Simulation summary

| formula | space group | theory | result |
|---|---|---|---|
| monoclinic Sr4ScNbO8 | C2/m | PET-OMAD-S (machine-learned potential) | volume of the unit cell (28 atoms) 404.6 Å³ |
| orthorhombic Hf2ZrAlN | Cmcm | DFT-r2SCAN | unit-cell volume 337.8 Å³; number of atoms in the cell 20; volume per atom 16.89 Å³ |
| monoclinic BaTaNb2O6 | Cm | DFT-PBEsol | conventional cell volume (20 atoms) 275.2 Å³; volume per atom 13.76 Å³ |
| Tl2BiW3O12 | R-3m | DFT-r2SCAN | volume of the unit cell (hexagonal axes) 869.9 Å³; number of atoms in the cell 54; volume per atom 16.11 Å³ |
| orthorhombic AsF3 | Ama2 | HSE06+D3 | unit-cell volume 274.2 Å³; number of atoms in the cell 16 |
| Ru | Fm-3m | DFT-PBEsol | cell volume V (4 atoms) 53.49 Å³ |
| orthorhombic K2Cu5Te5 | Cmcm | r2SCAN+rVV10 | cell volume (Z = 4) 1205 Å³ |
| hexagonal ordered NbSe1.5Te0.5 | P-6m2 | r2SCAN+D3(BJ) | conventional cell volume 280.6 Å³; number of atoms in the cell 12 |
| hexagonal Mg4IrRhSn2 | P-6m2 | MS-PBEl | unit cell volume (8 atoms) 154.4 Å³ |
| tetragonal CsRbK4O2Cl2 | P4/m | SCAN0 | unit cell volume 283.5 Å³; number of atoms in the cell 10; volume per atom 28.35 Å³ |
| monoclinic Li2PdCrO4 | C2/m | PBE+U | unit cell volume (32 atoms) 314.2 Å³ |
| Cm4VO4Se4 | C2/m | DFT-r2SCAN | unit cell volume (26 atoms) 523.6 Å³; volume per atom 20.14 Å³ |
| monoclinic SrSe2 | C2/c | DFT-PBEsol | cell volume 338.3 Å³; number of atoms in the cell 12; volume per atom 28.19 Å³ |
| Sr5Pb2S2I10 | P3m1 | r2SCAN+rVV10 | volume of the conventional unit cell 759.6 Å³; number of formula units Z 1; volume per atom 39.98 Å³ |
| tetragonal CrPt6Al | P4/mmm | DFT-PBEsol | conventional cell volume 115.7 Å³; number of formula units Z 1 |
| tetragonal YFeSi | P4/nmm | DFT-r2SCAN | unit-cell volume (Z = 2) 110.3 Å³ |
| cubic VCr | Pm-3m | SevenNet-l3i5 (machine-learned potential) | cell volume 24.87 Å³; number of formula units Z 1 |
| tetragonal InGa4 | I4/mmm | DFT-r2SCAN | cell volume V 204.0 Å³; number of formula units Z 2; volume per atom 20.40 Å³ |
| orthorhombic La2Sc3Si4 | Pnma | DFT-r2SCAN | unit cell volume 799.6 Å³; number of formula units Z 4 |
| rhombohedral Al4PBiSb2 | R3m | DFT-r2SCAN | conventional cell volume (hexagonal axes, Z = 3) 665.0 Å³; volume per atom 27.71 Å³ |
| cubic RbAu | Pm-3m | DFT-r2SCAN | volume of the conventional unit cell 68.78 Å³; number of atoms in the cell 2 |
| hexagonal TiC | P63/mmc | PET-OMAD-S (machine-learned potential) | volume of the conventional unit cell 47.84 Å³; number of formula units Z 2; volume per atom 11.96 Å³ |
| Cs3F2Cl | P-3m1 | DFT-r2SCAN | volume of the unit cell 189.4 Å³; number of formula units Z 1 |
| wurtzite SiC | - | DFT (LDA) | unit cell volume (4 atoms) 41.06 Å³ |